Computed values

## BaSrNiBiO6 (F-43m)
GGA-PBEsol results
volume of the unit cell (Z = 4): 526.8 Å³

## CrV3C4 (No. 123)
r²SCAN results
volume of the unit cell: 70.01 Å³
number of atoms in the cell: 8

## Au2VNb3 (No. 12)
r²SCAN results
volume of the unit cell: 405.1 Å³
number of atoms in the cell: 24

## Nb4N5 (No. 87)
HSE results
volume of the unit cell: 198.8 Å³
number of formula units Z: 2